formula, space group, theory, result
ScSeS, P-1, r2SCAN+rVV10, cell volume (6 atoms) 126.5 Å³
NaLi2AlF6, R-3, HSE06, cell volume V (hexagonal axes) 317.2 Å³; number of formula units Z 3
MoN2, P63/mmc, PET-OMat-S+D3(BJ) (machine-learned potential), cell volume V 56.39 Å³; number of formula units Z 2
Hg2MoTe2O8, P-1, r²SCAN, unit cell volume (Z = 4) 981.8 Å³
BaMn2As2, I4/mmm, HSE06, volume of the unit cell (10 atoms) 241.6 Å³
Hg3I, I4/mmm, r2SCAN+rVV10, unit-cell volume (Z = 4) 490.9 Å³
Ta3Zn4, I4/mmm, r²SCAN, volume of the unit cell (14 atoms) 217.6 Å³
Cu, -, PBEsol, unit cell volume (4 atoms) 45.43 Å³
ferroelectric Sn2P2S6, -, r2SCAN+rVV10, unit-cell volume (Z = 2) 467.0 Å³; volume per atom 23.35 Å³
Pb2HgO2Cl2, C2/m, r2SCAN+rVV10, conventional cell volume 301.0 Å³; number of formula units Z 2; volume per atom 21.50 Å³
Sc5HfCu4, P4/mmm, r²SCAN, cell volume V 182.0 Å³; number of atoms in the cell 10
KPt2Ge2, I4/mmm, r²SCAN, conventional cell volume 225.6 Å³; number of formula units Z 2
In2GeCl6, P-3m1, SCAN+rVV10, volume of the conventional unit cell (9 atoms) 227.1 Å³; volume per atom 25.23 Å³
MoGa12Al6, R-3, r²SCAN, "volume of the conventional unit cell (hexagonal axes, 57 atoms) 1007 Å³"
La4Sc, R-3m, HSE06, "unit cell volume (hexagonal axes, 15 atoms) 534.6 Å³"
Cs4PbMnS4, I-4, PBE, unit cell volume (20 atoms) 709.0 Å³